First-principles data

Formula & Symmetry & Functional & Result \\
\hline
PdCuZn$_2$ & #123 & rev-vdW-DF2 & unit cell volume (Z = 1) 54.82 Å³ \\
LaPtCu$_4$ & #187 & r²SCAN & cell volume 97.26 Å³; number of atoms in the cell 6; volume per atom 16.21 Å³ \\
Cs$_2$VO$_2$(AsO$_4$) & #26 & r²SCAN & unit-cell volume (Z = 2) 388.4 Å³ \\
ScBO3 & C2/c & HSE06 & unit cell volume (60 atoms) 566.4 Å³ \\